Computed values

Task: estimate the r²SCAN+rVV10 result for IrTe2 [Pa-3].
Answer: total spin moment 0.00 μB per formula unit

Task: estimate the r2SCAN result for USAs [P4/nmm].
Answer: net magnetic moment 2.68 μB per formula unit

Q: What does r2SCAN give for Co2TiMg [P4/mmm]?
A: The net magnetic moment is 0.00 μB/formula unit.

Q: What does r²SCANh give for Li5Zn2N3 [R-3m]?
A: The magnetic moment per formula unit is 0.00 μB.

Task: estimate the r²SCAN+rVV10 result for CaC6 [R-3m].
Answer: net magnetic moment 0.00 μB/formula unit

Task: estimate the PBEsol result for In4Au4CuCo3 [P2/m] (remark: another spin order may be lower).
Answer: net magnetic moment 1.54 μB per formula unit

Q: What does PBE give for SmAgGa3 [I-4m2] (remark: another spin order may be lower)?
A: The magnetic moment is 5.82 μB/formula unit.

Task: estimate the r2SCAN result for PdKCsAs2 [Cmcm].
Answer: net magnetic moment 0.00 μB/formula unit

Task: estimate the r2SCAN result for Pb3BaO4 [P-62c].
Answer: total magnetic moment per formula unit 0.00 μB

Task: estimate the PBE result for Ti2LiSi2 [Immm].
Answer: magnetic moment 0.00 μB per formula unit

Q: What does r2SCAN give for ScKSe2 [R-3m]?
A: The total magnetic moment is 0.00 μB per formula unit.

Task: estimate the r2SCAN result for Ga5NiIr6 [Immm].
Answer: total spin moment per formula unit 1.57 μB